* K(110) on HfO2(−111) (baddeleyite structure): r2SCAN+rVV10 (remark: this method failed a lab check: a work of adhesion's change between two substrates) reversible work per unit area to separate the interface into two free surfaces 0.490 J/m^2, work of adhesion (lesser of the work of separation and twice the metal surface energy) 0.265 J/m^2, θc 0 deg
* rhombohedral NaTlO2 [R3m]: SOGGA (remark: without LO-TO splitting) maximum zone-center phonon frequency (no LO-TO splitting) 427 cm⁻¹
* half-Heusler MgPtSn: HSE06 calculated electronic band gap 0.00 eV
* tetragonal La2ZnGa3Al4 [P-4m2]: r2SCAN ρλ product along the least favorable axis 22.6 ×10⁻¹⁶ Ω m²
* Ta7Te12 [C2/m]: r2SCAN+rVV10 plasma energy ħω_p 2.10 eV, root mean square (RMS) electron velocity on the Fermi surface 3.19 ×10⁵ m/s, ρ0 × λ 36.6 ×10⁻¹⁶ Ω m², lowest free-carrier plasma energy 1.14 eV, highest plasma frequency ωp in any direction 2.44 eV, electrical resistivity times electron mean free path (ρ·λ) for transport along the best axis 26.6 ×10⁻¹⁶ Ω m²
* amorphous La2Hf2O7, Mg on La's site, mean over sites: HSE06 (remark: this method missed its lab check; a learned potential made the glass) vertical trap level above the valence band edge for q = 0 → -1 2.72 eV, vertical defect level below Ec, charge state 0 to -1 2.62 eV
* monoclinic Ba2AcPuO6 [P21/c]: r2SCAN+U 5p-projected electron count per Ba site in the occupied bands 5.9, centroid of the occupied Ba 5p PDOS (E_VBM = 0) -11.17 eV, 6d-projected electron count per Ac site in the occupied bands 1.2, centroid of the occupied Ac 6d PDOS (E_VBM = 0) -2.40 eV, 5f-projected electron count per Ac site in the occupied bands 0.5, centroid of the occupied Ac 5f PDOS (E_VBM = 0) -1.80 eV
* tetragonal NaCuO [I4/mmm], temp. 300 K: r2SCAN median mean free path of heat-carrying phonons 29 nm, median vg (heat carriers) 2.1 km/s, median τ of heat-carrying phonons 12 ps
* tetragonal BaNiS2 [P4/nmm]: r2SCAN (remark: has imaginary modes; without LO-TO splitting) maximum zone-center phonon frequency (no LO-TO splitting) 312 cm⁻¹
* half-Heusler TiPdSn [F-43m], holes: HSE06 with spin–orbit coupling peak τ-scaled power factor σS²/τ at 300 K 17 ×10¹⁰ W/(m K² s), peak τ-scaled power factor σS²/τ at 600 K 49 ×10¹⁰ W/(m K² s), peak τ-scaled power factor σS²/τ at 900 K 82 ×10¹⁰ W/(m K² s)
* tetragonal TaNi3Pt4 [I4/mmm]: r2SCAN average QTAIM atomic volume of Ta 11.5 Å3, average QTAIM atomic volume of Ni 10.5 Å3, average QTAIM atomic volume of Pt 16.9 Å3
* Mg3ZrTi2N6 [C2/m], Ti vacancy: r2SCAN with HSE06 band edges (remark: further charges may be stable; By its imaginary polar vibration the perfect crystal would distort at 0 K, and these numbers are for the undistorted form) ZPL for capture of a valence-band hole (initial charge state +1) 1.14 eV, relaxation energy for hole capture in charge state +1 0.73 eV, average phonon energy ⟨ħω⟩ for hole trapping at a defect of charge +1 79 meV, lower bound to the Huang-Rhys S factor for hole capture at a centre in charge state +1 9.2, classical activation barrier to radiationless hole capture at a centre of charge +1 0.06 eV